Calculated properties

monoclinic Co2Fe4Ti7 [C2/m, no. 12], external pressure of 6 GPa
functional: PBEsol
volume: 13 Å³ per atom

NaLi2RhH6 [P-3m1]
functional: r2SCAN
volume: 12 Å³ per atom

tetragonal CrB2 (chromium diboride) [I41/amd, no. 141]
functional: r2SCAN
density: 5.24 g/cm³
energy above competing phases: 6 meV/atom
cohesive energy: 5.63 eV/atom
states at Fermi level: 0.39 per eV per atom
measured: CrB2 (P6/mmm): density = 5.2 g/cm³ (ceramic, bulk density)

tetragonal NiLaGeN [P4/nmm, no. 129]
functional: r2SCAN
density: 7.36 g/cm³